Simulation summary

SrHfBiSb₅ (No. 123); DFT (PBEsol); conventional cell volume (8 atoms) 213.4 Å³
Ag₁₆RhB₁₅O₃₂ (No. 1); r2SCANh; conventional cell volume 917.1 Å³; number of atoms in the cell 64; volume per atom 14.33 Å³
Ti3Fe2Zn (P4/mmm); DFT (r2SCAN); conventional cell volume 81.01 Å³; number of atoms in the cell 6
TiHf₃Se₄Te₄ (No. 156); PBE+D3(BJ); conventional cell volume 306.0 Å³; number of formula units Z 1
CaLaZr₂O₆ (No. 155); hybrid DFT (HSE06); conventional cell volume (hexagonal axes, Z = 3) 405.4 Å³; volume per atom 13.51 Å³
HfTi₂MoN₄ (No. 156); DFT (r2SCAN); conventional cell volume 81.08 Å³; number of formula units Z 1
Hf₄Sb₂O₁₃ (No. 46); r2SCANh; conventional cell volume 829.9 Å³; number of atoms in the cell 76
Zr₂Nb₂AlGa (No. 63); PET-MAD-S 1.6 (machine-learned potential); conventional cell volume 467.4 Å³; number of formula units Z 4; volume per atom 19.48 Å³